Simulation summary

BiFO₃Th (No. 129) by r2SCAN => unit cell volume 177.5 Å³, number of atoms in the cell 12
Ba₂BiKO₅ (No. 71) by LAK => unit cell volume (Z = 2) 348.3 Å³
AcGdLa₂O₆ (No. 4) by r2SCAN => unit cell volume 339.0 Å³, number of atoms in the cell 20, volume per atom 16.95 Å³
Mg2CuAl (Amm2) by r2SCAN+SOC => unit cell volume 139.6 Å³, number of formula units Z 2
Bi₂La₂PdPt (No. 122) by HSE06 => unit cell volume 658.6 Å³, number of atoms in the cell 24
F₅PbSb (No. 9) by rev-vdW-DF2 => unit cell volume (28 atoms) 443.5 Å³, volume per atom 15.84 Å³
CdO₃Zn₂ (No. 44) by PET-OMAD-S (machine-learned potential) => unit cell volume 156.8 Å³, number of atoms in the cell 12, volume per atom 13.07 Å³
Ag₃RuS₈ (No. 148) by r2SCAN+rVV10 => unit cell volume (hexagonal axes) 648.7 Å³, number of atoms in the cell 36, volume per atom 18.02 Å³
BiBr₂I₄InK₂ (No. 1) by r2SCAN => unit cell volume 444.0 Å³, number of formula units Z 1
AgIO₆Pb₂ (No. 205) by r2SCAN+U => unit cell volume (Z = 4) 604.8 Å³, volume per atom 15.12 Å³
Na2Ba3Ca5B6N12 (P2/m) by r2SCAN => unit cell volume (28 atoms) 410.2 Å³
HfPt₄Ta (No. 65) by HSE06 => unit cell volume (Z = 2) 198.7 Å³
RbNi2As4 (I4/mmm) by r2SCAN+rVV10 => unit cell volume 291.9 Å³, number of formula units Z 2
Al₃MgNi₂ (No. 123) by r2SCAN => unit cell volume 83.88 Å³, number of formula units Z 1
La₂O₆S (No. 15) by r2SCANh => unit cell volume 493.2 Å³, number of atoms in the cell 36, volume per atom 13.70 Å³
β-GaS (No. 194) by B3LYP (remark: it relaxed far from the starting structure) => unit cell volume (8 atoms) 261.3 Å³, volume per atom 32.66 Å³
Ag₈Ba (No. 63) by PBEsol => unit cell volume (Z = 4) 778.7 Å³
AgCdInS3 (C2221) by r2SCAN+rVV10 => unit cell volume (Z = 4) 587.8 Å³
Hf₃Te₂ (No. 139) by vdW-DF-C09 => unit cell volume 239.2 Å³, number of atoms in the cell 10, volume per atom 23.92 Å³
Al₂Ge₂Sc₃Ti₃ (No. 11) by PBE => unit cell volume (Z = 2) 367.4 Å³
As₂CrHf (No. 164) by HSE06 => unit cell volume (4 atoms) 74.42 Å³
GeSr₂Zn₃ (No. 166) by PBEsol => unit cell volume (hexagonal axes, Z = 3) 382.7 Å³
B₁₂Hg₂Ta₃Ti₄ (No. 166) by r2SCAN => unit cell volume (hexagonal axes, Z = 3) 648.3 Å³
Al₄HgO₇ (No. 15) by r2SCAN => unit cell volume (48 atoms) 597.1 Å³
antifluorite Li₂Te by r2SCAN+rVV10 => unit cell volume 272.2 Å³, number of formula units Z 4, volume per atom 22.68 Å³
Nb₃O₈W (No. 21) by revPBE => unit cell volume (24 atoms) 286.0 Å³
Na₃NbO₄ (No. 31) by r2SCAN+U => unit cell volume 250.9 Å³, number of formula units Z 2, volume per atom 15.68 Å³
Al2O3 (P63/mmc) by HSE06 => unit cell volume 89.96 Å³, number of formula units Z 2, volume per atom 8.996 Å³
BeCdSn2Sb3As (Cm) by r2SCAN => unit cell volume (16 atoms) 474.2 Å³
Al₃As₃In₃P₂Sb (No. 25) by PET-OMAD-S (machine-learned potential) => unit cell volume (Z = 1) 304.6 Å³, volume per atom 25.39 Å³
Ag₃Bi₂O₆Sb (No. 164) by r2SCAN => unit cell volume (12 atoms) 181.6 Å³
AuFeZn (No. 129) by PBEsol => unit cell volume (Z = 2) 82.62 Å³, volume per atom 13.77 Å³